First-principles data

| compound | symmetry | theory | remark | result |
|---|---|---|---|---|
| NaLiGeO3 | Cm | r2SCAN | - | cell volume (24 atoms) 300.0 Å³ |
| NaScCu<sub>2</sub>Cl<sub>6</sub> | #148 | MACE-MPA-0 (machine-learned potential) | - | cell volume (hexagonal axes) 737.3 Å³; number of formula units Z 3 |
| MgCdHg<sub>2</sub>Te<sub>4</sub> | #25 | PBEsol | - | cell volume 275.7 Å³; number of formula units Z 1; volume per atom 34.46 Å³ |
| RhPt8Pd2 | C2/m | r2SCAN | - | cell volume 331.2 Å³; number of atoms in the cell 22 |
| Ni<sub>2</sub>PdSi<sub>2</sub> | #127 | HSE06 | - | cell volume (10 atoms) 118.5 Å³ |
| TiAuB | #164 | MACE-MPA-0 (machine-learned potential) | - | cell volume 81.76 Å³; number of formula units Z 2 |
| AuAsSe | Cm | r²SCAN+D3(BJ) | - | cell volume (Z = 4) 254.3 Å³; volume per atom 21.19 Å³ |
| Ti3AlGe | Pm-3m | TPSS | - | cell volume 99.71 Å³; number of atoms in the cell 5 |
| Zr<sub>3</sub>Fe<sub>2</sub>Rh | #123 | r2SCAN | - | cell volume 100.9 Å³; number of atoms in the cell 6 |
| CuAu-ordered Ga<sub>2</sub>AsSb | #115 | PBEsol | - | cell volume 102.4 Å³; number of formula units Z 1 |
| In3AlGa2Sb6 | P31m | PET-OMat-S (machine-learned potential) | - | cell volume 400.1 Å³; number of atoms in the cell 12; volume per atom 33.34 Å³ |
| Cr3Si | Fm-3m | PBEsol | - | cell volume 180.5 Å³; number of formula units Z 4 |
| WSO2 | Cmmm | PBEsol | - | cell volume (Z = 6) 439.5 Å³ |
| ilmenite-type NaNbO<sub>3</sub> | #148 | HSE06 | - | cell volume (hexagonal axes) 386.3 Å³; number of formula units Z 6; volume per atom 12.88 Å³ |
| hausmannite (Mn<sub>3</sub>O<sub>4</sub>) | - | MACE-MPA-0 (machine-learned potential) | not the ground state | cell volume (Z = 4) 335.4 Å³ |
| t-Te | - | r²SCAN+D3(BJ) | - | cell volume 102.5 Å³; number of atoms in the cell 3 |